First-principles data

monoclinic CoMn4O8 (C2/m), at a temperature of 300 K | r2SCAN+U | median free path (heat carriers) 28 nm | median speed (heat carriers) 3.9 km/s | median lifetime (heat carriers) 5.9 ps
tetragonal YbFe2Si2 (I4/mmm) | DFT (r2SCAN) | bulk modulus 104 GPa
tetragonal CeCdAsN (P4/nmm) | DFT (r2SCAN) | field gradient Vzz (Cd) -1.86 ×10²¹ V/m² | field gradient's asymmetry (Cd) 0.00 | field gradient Vzz (As) 8.22 ×10²¹ V/m² | field gradient's asymmetry (As) 0.00 | quadrupole coupling size (As) 61.8 MHz | highest NQR line (As) 30.9 MHz
MoNiPdPt (P4mm) | DFT (r2SCAN) | plasma frequency 6.19 eV | rms Fermi velocity 5.44 ×10⁵ m/s | resistivity times mean free path 7.60 ×10⁻¹⁶ Ω m² | lowest plasma frequency 4.70 eV | highest plasma frequency 6.81 eV | resistivity times mean free path along best axis 6.44 ×10⁻¹⁶ Ω m²